Computed values

Ba2Sb [I4/mmm] was studied in PET-OMAD-S (machine-learned potential), where its unit cell volume (Z = 4) equals 494.7 Å³. hcp scandium was studied in optB88-vdW, where its volume of the unit cell (2 atoms) equals 47.84 Å³ and its volume per atom equals 23.92 Å³.